First-principles data

When Ba2MgIr2Ga (Ibam, no. 72) is calculated with DFT (r2SCAN), the absolute value of the nuclear quadrupole coupling constant of magnesium is 1.95 MHz, the highest Mg NQR frequency is 0.585 MHz, the EFG tensor eigenvalue Vzz for Ga is -0.68 ×10²¹ V/m², the EFG asymmetry parameter η at the Ga site is 0.91, the absolute value of the nuclear quadrupole coupling constant of gallium is 2.81 MHz and the highest Ga NQR frequency is 1.59 MHz.